First-principles data

orthorhombic Mg2MoO5 [Cmcm] (at 10 GPa) was studied in DFT (r2SCAN), where its lattice constant a equals 3.796 Å, its lattice constant b equals 9.613 Å, its lattice constant c equals 9.679 Å, its density equals 4.223 g/cm³, its mean distance to the nearest neighbour equals 1.899 Å and its shortest distance from Mg to its first shell of neighbours equals 1.947 Å. cubic Ba2NbWO6 [Fm-3m] was studied in r²SCAN+U, where its elastic constant (C11) equals 335 GPa, its elastic constant (C12) equals 88.8 GPa and its elastic constant (C44) equals 79.2 GPa. monoclinic CsNaGe2F6 [Pm] was studied in r²SCAN+D3(BJ)-ATM+SOC, where its volume equals 22 Å³/atom. Within DFT (r2SCAN), orthorhombic Rb3WH7 [Fmm2] is found to have a nearest neighbours (W–H) of 1.77 Å and a nearest neighbours (Rb–H) of 2.72 Å. Within DFT (r2SCAN), rhombohedral TiCr4Mo2 [R-3m] is found to have a formation energy of 0.2 eV/atom. Within r²SCAN + spin-orbit coupling, electron carriers in skutterudite IrP3 [Im-3] (remark: The undoped crystal's own electrons and holes change the coefficient by 10 μV/K or more up to 10¹⁹ per cm³ at 600 K and up to 10²⁰ at 900 K, and the second set's often at heavier doping and lower temperature too. Those values, of which some even have their sign reversed, hang on the gap, and on giving electrons and holes the same relaxation time. r2SCAN usually makes a gap too narrow. HSE06 gives these bands a gap of 0.78 eV) is found to have a Seebeck coefficient at 600 K (doping 1e+18 per cm³) of 109 μV/K, a Seebeck coefficient at 600 K (doping 1e+19 per cm³) of -404 μV/K, a Seebeck coefficient at 600 K (doping 1e+20 per cm³) of -324 μV/K and a Seebeck coefficient at 600 K (doping 1e+21 per cm³) of -136 μV/K. Within r²SCAN+rVV10, monoclinic HgCdO2(11-1) on a tetragonal InGaP2(100) [zincblende (110)] substrate is found to have a work of separation of 1.02 J/m², a shortest distance across of 1.61 Å and an interface dipole of -0.44 eV. Within DFT (r2SCAN), Sc2Ir5SiB2 [P4/mbm] is found to have an absorption of a small sphere in water (400 to 700 nm) of 9.5 μm²/μm³ and an absorption of a small sphere in water (700 to 1350 nm) of 5.3 μm²/μm³.